Pb2ZnSi2O7 [C2/c] by DFT (r2SCAN) -> enthalpy of formation -2.2 eV atom⁻¹
K3CdBr5 [I4/mcm] by r2SCAN+rVV10 -> effective hole mass parallel to the ab plane 3.1 m_0, c-axis hole effective mass 6.6 m_0
Ca2ScS3 (calcium scandium sulfide) [P-3m1], on the lattice of Ca2YS3 by PET-OMat-S (machine-learned potential) -> minimum optical phonon frequency ω_min at the Γ point (imaginary modes negative) 116.8 1/cm
C2H10GaN [C2/c] by r2SCAN+rVV10 shifted to the HSE06 gap -> n∞ 1.62, optical dielectric constant 2.61, n(589 nm) 1.64, birefringence in the long-wavelength limit 0.026, 589 nm birefringence 0.028, constringence 42
CaSn7 intermetallic [Fm-3m] by DFT (r2SCAN) -> imaginary part of the dielectric constant due to interband transitions at 0.5 eV 364, imaginary part of the dielectric constant due to interband transitions at 0.75 eV 202, imaginary part of the dielectric constant due to interband transitions at 1 eV 86, imaginary part of the dielectric constant due to interband transitions at 1.25 eV 48, imaginary part of the dielectric constant due to interband transitions at 1.5 eV 32, imaginary part of the dielectric constant due to interband transitions at 2 eV 21
MnTeO3 [Pnma], at 300 K by r2SCAN+U -> heat-carrier mean free path (median) 13 nm, median speed of heat-carrying phonons 2.4 km s⁻¹, τ_median of heat-conducting phonons 4.5 ps
BaAl2Te2Se2 [Cccm], at 600 K by r2SCAN+rVV10 -> third-order anharmonic force in classically sampled thermal configurations as a percent of the harmonic force 26, four-phonon percentage of the total scattering rate of heat-carrying phonons 20, percentage contribution of tunneling to thermal conductivity 16
K3CeY2Se6 [C2/m] by r2SCAN+rVV10 -> vibrational contribution to the free energy at 50 K 23 meV/atom, vibrational contribution to the free energy at 100 K 18 meV/atom, vibrational contribution to the free energy at 200 K -5 meV/atom, vibrational contribution to the free energy at 298 K -41 meV/atom, vibrational contribution to the free energy at 600 K -192 meV/atom, vibrational contribution to the free energy at 1000 K -453 meV/atom
Ca3DyBi3 [Cc] by r2SCAN+rVV10 (remark: 4f levels left out) -> calculated smallest direct gap 0.84 eV
F-43m AlSb(110) on Pna21 BiInO3(010) by r2SCAN+rVV10 -> ideal work of separation 1.68 J/m^2, closest atomic contact across the interface 1.76 Å, interface dipole potential step ΔV 0.61 eV
β-AlGaO3/β-AlxIn1−xGaO3 (x = 0.75) heterojunction (substrate: β-AlGaO3(001)) by a dielectric-dependent hybrid + spin-orbit coupling (remark: this method failed a lab check: barrier for holes) -> valence-band offset (β-AlGaO3 minus β-Al0.75In0.25GaO3) -0.141 eV
AgSnCl3 (silver tin chloride) [P1] by DFT (PBEsol) -> atomic volume 30 Å³ per atom
Sr3Al2SnSi (strontium aluminum tin silicide) [Imm2] by DFT (r2SCAN) -> bulk modulus 42 GPa
C22H4F8O2 [P-1] by r2SCAN+rVV10 -> density 2.03 g/cm^3
LaYIn2O6 (lanthanum yttrium indium oxide) [Pmn21] by vdW-DF3-opt2 -> mh* (harmonic average over directions) 1.155 m_0
Sc2SeS2 [Immm] by DFT (r2SCAN) -> αV/3 at 300 K 9.6 10⁻⁶/K, average linear CTE (300–1000 K) 10.3 10⁻⁶/K, coefficient of thermal expansion at 300 K in the full quasiharmonic approximation 10.0 10⁻⁶/K, average Gruneisen parameter at 300 K 1.01, (∂P/∂T)_V at 300 K 1.7 MPa/K, zero-point volume expansion 0.50 % of volume